Simulation summary

BaZnBiSb (space group I4/mmm) by HSE06 hybrid DFT => unit-cell volume (Z = 4) 501.5 Å³, volume per atom 31.35 Å³
manganese dihydride (space group Fm-3m) by PET-OMat-S (machine-learned potential) => unit cell volume (Z = 4) 74.41 Å³, volume per atom 6.201 Å³
MgNiMn3O8 (space group R-3m) by r2SCAN+U => volume of the conventional unit cell (hexagonal axes, 39 atoms) 419.2 Å³
Li6PO5I (space group F-43m) by GGA-PBEsol => cell volume (52 atoms) 590.8 Å³
calcium magnesium oxide (space group Pmmn) by rigid-ion Morse (force field) => unit cell volume 93.14 Å³, number of formula units Z 2, volume per atom 11.64 Å³
Nb3WPt8 (space group Immm) by GGA-PBEsol => unit-cell volume 378.5 Å³, number of atoms in the cell 24, volume per atom 15.77 Å³
CdGeSe2 (space group I4/mcm) by DFT-LDA (remark: doubtful: it relaxed to a cell whose proportions differ from the given one's by over 8%) => unit cell volume (Z = 4) 360.2 Å³
InCuO (space group Cmme) by GGA-PBE => volume of the conventional unit cell (Z = 4) 222.5 Å³